| Formula | Symmetry | Method | Result |
|---|---|---|---|
| HfGa | I41/amd | r2SCAN meta-GGA | Hf 5d partial density of states at the Fermi level per eV per Hf atom 0.67; Ga 4s partial density of states at the Fermi level per eV per Ga atom 0.003; Ga 4p partial density of states at the Fermi level per eV per Ga atom 0.091 |
| V2IrPd | Pmmn | r2SCAN meta-GGA | V 3d partial density of states at the Fermi level per eV per V atom 0.90; Ir 5d partial density of states at the Fermi level per eV per Ir atom 0.32; Pd 4d partial density of states at the Fermi level per eV per Pd atom 0.13 |